Calculated properties

r²SCAN predicts that orthorhombic strontium metaplumbate (space group Pnma) has a volume of the conventional unit cell of 295.8 Å³ and a number of atoms in the cell of 20.
GGA-PBEsol gives MoFe2Pt3 (space group P4/mmm) a unit cell volume (6 atoms) of 83.48 Å³.
LDA gives MoN₂Ti (space group P6̄m2) a cell volume (Z = 1) of 37.85 Å³ and a volume per atom of 9.463 Å³.
SCAN+rVV10 gives LiNbO₈Ta₂ (space group Cm) a volume of the unit cell (24 atoms) of 315.4 Å³.
r²SCAN gives GaPt₃Si₄ (space group P6₃/mmc) a unit-cell volume (Z = 2) of 258.6 Å³.
r²SCAN gives CaInLa₂ (space group P4/mmm) a unit cell volume of 137.6 Å³ and a number of formula units Z of 1.
r²SCAN predicts that Mg₉Pt₂Sr (space group I4₁/amd) has a volume of the conventional unit cell of 1049 Å³ and a number of formula units Z of 4.
PET-OMAD-S (machine-learned potential) predicts that Al₄As₄GaSb (space group Imm2) has a unit-cell volume (20 atoms) of 479.0 Å³.
r²SCAN+rVV10 gives BiHMgRa (space group P3m1) a unit cell volume of 112.0 Å³, a number of formula units Z of 1 and a volume per atom of 27.99 Å³.
r²SCAN gives C₃Nb₄O₂ (space group R3̄m) a volume of the unit cell (hexagonal axes) of 315.4 Å³ and a number of atoms in the cell of 27.
r²SCAN gives Ge₂UZn₂ (space group I4/mmm) a volume of the unit cell of 185.2 Å³ and a number of formula units Z of 2.
GGA-PBEsol gives Nb₃O₈Ti (space group Immm) a volume of the conventional unit cell of 272.4 Å³ and a number of atoms in the cell of 24.
r²SCAN predicts that Fe₅Li₅Ni₂O₁₂ (space group C2) has a volume of the unit cell of 425.8 Å³ and a number of atoms in the cell of 48.
r²SCAN predicts that Ti2HgC (space group P-3m1) has a unit cell volume of 120.1 Å³, a number of atoms in the cell of 8 and a volume per atom of 15.01 Å³.
r²SCAN predicts that ScTi3N4 (space group P63/mmc) has a cell volume V of 158.1 Å³ and a number of atoms in the cell of 16.
r²SCAN gives Ba₂CaSe₄Sr (space group P2/m) a cell volume V of 259.8 Å³ and a number of formula units Z of 1.
r²SCAN gives nickel(II) metavanadate (NiV₂O₆) (space group Cmmm) a unit cell volume (Z = 4) of 348.5 Å³.
r²SCAN gives Pt15TcS16 (space group I-4) a volume of the unit cell of 1110 Å³ and a number of formula units Z of 2.
r²SCAN+rVV10 gives BiCl₆Cs₂K (space group P4₂/m) a unit cell volume of 634.0 Å³, a number of atoms in the cell of 20 and a volume per atom of 31.70 Å³.
GGA-PBE gives MgO₂Zn (space group Pmn2₁) a volume of the conventional unit cell of 98.21 Å³ and a number of formula units Z of 2.
HISS predicts that Cd₂RhZn₃ (space group P4/mmm) has a conventional cell volume of 98.21 Å³, a number of atoms in the cell of 6 and a volume per atom of 16.37 Å³.
GGA-PBEsol predicts that HfN₃Ta₂ (space group P3̄m1) has a volume of the conventional unit cell (6 atoms) of 64.68 Å³ and a volume per atom of 10.78 Å³.
AM05 gives aluminium antimonide (AlSb) (space group Pa3̄) a volume of the unit cell of 429.2 Å³ and a number of atoms in the cell of 16.
SevenNet-0+D3(BJ) (machine-learned potential) gives AsO₅Ta (space group Pnma) a volume of the conventional unit cell of 450.1 Å³ and a number of formula units Z of 4.